Calculated properties

[revPBE] cubic ZrO2 in Fm-3m: volume of the unit cell = 136.0 Å³, number of formula units Z = 4
[GGA-PBEsol] Ge5SSeTe3 in R3m (remark: doubtful: two programs disagree under PBEsol): volume of the unit cell (hexagonal axes) = 928.5 Å³, number of formula units Z = 3
[r2SCAN+rVV10] rhombohedral Sb4 Si1 in R3̄: volume of the unit cell (hexagonal axes) = 6012 Å³, number of atoms in the cell = 210
[LDA] tetragonal Ge1 Zr2 in I4/mcm: volume of the unit cell (12 atoms) = 227.2 Å³
[r²SCAN] orthorhombic ordered BaHf₀.₅Ti₀.₅RhP₂ in C222: volume of the unit cell = 429.8 Å³, number of atoms in the cell = 20
[r2SCAN+rVV10] orthorhombic Ba1 Ge2 O5 in Cmce: volume of the unit cell = 775.0 Å³, number of atoms in the cell = 64
[r²SCAN] TlGaO3 in P63/mmc: volume of the unit cell = 123.2 Å³, number of formula units Z = 2, volume per atom = 12.32 Å³
[GGA-PBEsol] monoclinic Hg2 Mg2 S3 Te1 in Cm: volume of the unit cell = 420.1 Å³, number of formula units Z = 2
[GGA-PBEsol] tetragonal Cd1 Se3 Sn2 in I4/mmm: volume of the unit cell = 301.2 Å³, number of formula units Z = 2
[GGA-PBEsol] cubic Ga1 Li2 Rh1 in F4̄3m: volume of the unit cell (Z = 4) = 210.1 Å³
[r²SCAN] orthorhombic Pt2 Ti1 W1 in Cmmm: volume of the unit cell (8 atoms) = 121.8 Å³, volume per atom = 15.23 Å³
[r²SCAN] rhombohedral C1 Ge5 Pb1 Si4 Sn1 in R3: volume of the unit cell (hexagonal axes, 36 atoms) = 770.5 Å³, volume per atom = 21.40 Å³
[PET-OMAD-S (machine-learned potential)] NaInSb in P1: volume of the unit cell = 182.0 Å³, number of atoms in the cell = 6
[r²SCAN] orthorhombic ordered Cd₀.₅Zn₀.₅As in Pca2₁: volume of the unit cell (16 atoms) = 347.8 Å³
[revPBE] defect chalcopyrite HgGa2Se4 in I-4: volume of the unit cell = 395.8 Å³, number of formula units Z = 2
[GGA-PBEsol] CuPt-ordered In₂AsSb in R3m: volume of the unit cell (hexagonal axes) = 375.9 Å³, number of formula units Z = 3